{"formula": "1T-ZrSe2", "sg": "P-3m1", "case": "Se vacancy, Δμ at the growth limit of lowest defect ΔH_f", "xc": "r²SCAN+rVV10 with HSE06 band edges", "remark": "further charges may be stable", "defect formation energy E^f for a mid-gap Fermi level [eV]": 1.43}
{"formula": "Hg2AsO4F", "sg": "C2/c", "case": "S substitutional on F, μ_i fixed by the host's decomposition phases", "xc": "r²SCAN with HSE06 band edges", "remark": "further charges may be stable", "defect formation energy E^f for a mid-gap Fermi level [eV]": 5.62}